{"compound": "Sr2CuPtO6", "space_group": "I4/m", "method": "HSE06", "calculated single-spin-channel band gap [eV]": 3.43}
{"compound": "Cs2MgV3F12", "space_group": "C2/m", "method": "HSE06", "calculated single-spin-channel band gap [eV]": 7.96}
{"compound": "NbVSe4 (niobium vanadium selenide)", "space_group": "#187", "method": "HSE06", "calculated single-spin-channel band gap [eV]": 0.51}
{"compound": "Na6HgF12", "space_group": "R-3", "method": "HSE06", "calculated single-spin-channel band gap [eV]": 7.24}
{"compound": "FeInUS3 (iron indium uranium sulfide)", "space_group": "#63", "method": "HSE06", "calculated single-spin-channel band gap [eV]": 2.81}
{"compound": "Na4LiPa3Se8 (sodium lithium protactinium selenide)", "space_group": "#166", "method": "HSE06", "calculated single-spin-channel band gap [eV]": 2.86}
{"compound": "Rb2TmTe3O12", "space_group": "R-3m", "method": "HSE06", "remark": "4f levels left out", "calculated single-spin-channel band gap [eV]": 3.71}
{"compound": "Sr6Mn3FeO14 (strontium manganese iron oxide)", "space_group": "#38", "method": "HSE06", "calculated single-spin-channel band gap [eV]": 1.93}